Simulation summary

Crystal & Symmetry & Functional & Unit-cell volume [Å³] & Number of formula units Z \\
\hline
rhodium triarsenide & Im$\bar{3}$ & rev-vdW-DF2 & 621.1 & 8 \\